First-principles data

We ran DFT-r2SCAN on B2 CoBe and found that its colour CIELAB (L*) is 78, its colour CIELAB (a*) is -1, its colour CIELAB (b*) is 1 and its colour CIELAB (C*) is 2.
We ran DFT-r2SCAN on NaMo3S3 in P6_3/m, No. 176 and found that its colour CIELAB (L*) is 68, its colour CIELAB (a*) is 0.00, its colour CIELAB (b*) is -8 and its colour CIELAB (C*) is 8.
When ScCuGa5 in P4/mmm is calculated with DFT-r2SCAN, the colour CIELAB (L*) is 85, the colour CIELAB (a*) is -1, the colour CIELAB (b*) is -1 and the colour CIELAB (C*) is 1.
We ran DFT-r2SCAN on SrZnIn in C2/m, No. 12 and found that its colour CIELAB (L*) is 82, its colour CIELAB (a*) is 0.00, its colour CIELAB (b*) is 7 and its colour CIELAB (C*) is 7.
When Ti2Si2AsSe in P4mm, No. 99 is calculated with DFT-r2SCAN, the colour CIELAB (L*) is 77, the colour CIELAB (a*) is 0.00, the colour CIELAB (b*) is -1 and the colour CIELAB (C*) is 1.
We ran DFT-r2SCAN on ScMnFe4 in F-43m, No. 216 and found that its colour CIELAB (L*) is 79, its colour CIELAB (a*) is 1, its colour CIELAB (b*) is 2 and its colour CIELAB (C*) is 3.
We ran DFT-r2SCAN on ScZr3N in Pm-3m, No. 221 and found that its colour CIELAB (L*) is 73, its colour CIELAB (a*) is 3, its colour CIELAB (b*) is -4 and its colour CIELAB (C*) is 5.
We ran DFT-r2SCAN on LaRu2Ga2 in I4/mmm, No. 139 and found that its colour CIELAB (L*) is 82, its colour CIELAB (a*) is 0.00, its colour CIELAB (b*) is 2 and its colour CIELAB (C*) is 2.
We ran DFT-r2SCAN on Mg6PdSn2 in P-62m, No. 189 and found that its colour CIELAB (L*) is 87, its colour CIELAB (a*) is -1, its colour CIELAB (b*) is 4 and its colour CIELAB (C*) is 4.
We ran DFT-r2SCAN on Nb3AuC in Cmcm, No. 63 and found that its colour CIELAB (L*) is 80, its colour CIELAB (a*) is -2, its colour CIELAB (b*) is 3 and its colour CIELAB (C*) is 4.
When Mg3InBi in Cmcm, No. 63 is calculated with r²SCAN+rVV10, the colour CIELAB (L*) is 86, the colour CIELAB (a*) is 2, the colour CIELAB (b*) is 0.00 and the colour CIELAB (C*) is 2.
When Ba2Pd6GaSn in C2/m, No. 12 is calculated with DFT-r2SCAN, the colour CIELAB (L*) is 77, the colour CIELAB (a*) is -1, the colour CIELAB (b*) is -3 and the colour CIELAB (C*) is 3.
We ran DFT-r2SCAN on Ca2Rh5AlSi2 in P4/mbm, No. 127 and found that its colour CIELAB (L*) is 77, its colour CIELAB (a*) is 1, its colour CIELAB (b*) is 9 and its colour CIELAB (C*) is 9.
We ran DFT-r2SCAN on Ba2PtCu in P21/m and found that its colour CIELAB (L*) is 70, its colour CIELAB (a*) is 1, its colour CIELAB (b*) is 2 and its colour CIELAB (C*) is 3.
We ran DFT-r2SCAN on Ca2Ga5Sn in Cmcm and found that its colour CIELAB (L*) is 82, its colour CIELAB (a*) is 0.00, its colour CIELAB (b*) is -2 and its colour CIELAB (C*) is 2.
When Ba2AuZnSn2 in P-6m2, No. 187 is calculated with DFT-r2SCAN, the colour CIELAB (L*) is 74, the colour CIELAB (a*) is -3, the colour CIELAB (b*) is 23 and the colour CIELAB (C*) is 23.
When Ho2CdGe2 in P4/mbm is calculated with DFT-r2SCAN, the colour CIELAB (L*) is 76, the colour CIELAB (a*) is -2, the colour CIELAB (b*) is -1 and the colour CIELAB (C*) is 2.
We ran r²SCAN+rVV10 on Ba2SbSe3 in Immm and found that its colour CIELAB (L*) is 54, its colour CIELAB (a*) is 14, its colour CIELAB (b*) is -6 and its colour CIELAB (C*) is 15.
When La2Ni3Ge5 in Ibam is calculated with DFT-r2SCAN, the colour CIELAB (L*) is 76, the colour CIELAB (a*) is 0.00, the colour CIELAB (b*) is 3 and the colour CIELAB (C*) is 3.
When TiTaTe4 in C2/m, No. 12 is calculated with r²SCAN+rVV10, the colour CIELAB (L*) is 63, the colour CIELAB (a*) is 4, the colour CIELAB (b*) is -2 and the colour CIELAB (C*) is 4.
We ran DFT-r2SCAN on Sr4Cu2Zn3 in C2/m, No. 12 and found that its colour CIELAB (L*) is 82, its colour CIELAB (a*) is 2, its colour CIELAB (b*) is 5 and its colour CIELAB (C*) is 5.
We ran r²SCAN+rVV10 on Sr2InBi5 in I4/mmm, No. 139 and found that its colour CIELAB (L*) is 89, its colour CIELAB (a*) is 0.00, its colour CIELAB (b*) is 3 and its colour CIELAB (C*) is 3.
We ran DFT-r2SCAN on YCuAuGe2 in I-4m2, No. 119 and found that its colour CIELAB (L*) is 74, its colour CIELAB (a*) is 3, its colour CIELAB (b*) is -2 and its colour CIELAB (C*) is 4.
We ran DFT-r2SCAN on Mo3PtGaN in P2_13, No. 198 and found that its colour CIELAB (L*) is 81, its colour CIELAB (a*) is 0.00, its colour CIELAB (b*) is 4 and its colour CIELAB (C*) is 4.